Computed values

| Crystal | Symmetry | System | Method | Plasma frequency ω_p of the free electrons [eV] |
|---|---|---|---|---|
| tetragonal CuZr2 | - | - | r2SCAN, from the optical spectrum | 3.95 |
| hexagonal CaZn2 | #191 | - | r2SCAN, from the optical spectrum | 6.58 |
| orthorhombic CuScSi | #62 | - | r2SCAN+rVV10, from the optical spectrum | 2.16 |
| tetragonal AuHgNa4 | #97 | wavelength: 633, thickness: 10 | PBEsol, from the optical spectrum | 5.78 |
| rhombohedral HSeZr | #166 | wavelength: 1064, thickness: 10 | r2SCAN, from the optical spectrum | 1.61 |
| tetragonal Li5Pt3Sb3 | #119 | - | r2SCAN, from the optical spectrum | 6.21 |
| cubic SbTe | #225 | - | r2SCAN+rVV10, from the optical spectrum | 10.41 |
| orthorhombic As4BaCu4K | #65 | - | r2SCAN+rVV10, from the optical spectrum | 3.32 |
| orthorhombic BMgNi | #62 | wavelength: 250, thickness: 10 | PBEsol, from the optical spectrum | 3.71 |
| orthorhombic BaSe6Th2 | #71 | - | r2SCAN+rVV10, from the optical spectrum | 3.99 |
| orthorhombic BLu2N2 | #63 | - | r2SCAN, from the optical spectrum | 3.29 |
| Li3Ge | R-3m | - | r2SCAN, from the optical spectrum | 5.00 |
| trigonal O2SbY2 | #164 | - | r2SCAN+rVV10, from the optical spectrum | 4.05 |
| YGaGe | I41md | - | r2SCAN+rVV10, from the optical spectrum | 2.69 |
| SrPd2Si2 | I4/mmm | - | r2SCAN, from the optical spectrum | 5.40 |
| cubic GaGeIr2 | #225 | wavelength: 800, thickness: 10 | PBEsol, from the optical spectrum | 6.04 |
| trigonal Br2H4Lu3 | #164 | - | r2SCAN+rVV10, from the optical spectrum | 2.34 |
| cubic LiSbSn | #216 | wavelength: 250, thickness: 10 | r2SCAN, from the optical spectrum | 2.91 |
| CaPb2AuO6 | Cmmm | - | r2SCAN, from the optical spectrum | 2.29 |
| hexagonal Cd2Lu | #191 | wavelength: 830, thickness: 10 | r2SCAN+rVV10, from the optical spectrum | 6.11 |
| monoclinic SSc4Se4 | #12 | - | r2SCAN, from the optical spectrum | 3.22 |
| orthorhombic CaIn4Pd | #63 | - | r2SCAN, from the optical spectrum | 5.28 |
| hexagonal Al2Th | #194 | - | r2SCAN, from the optical spectrum | 3.18 |
| CaZr2S3 | P-3m1 | - | r2SCAN+rVV10, from the optical spectrum | 4.37 |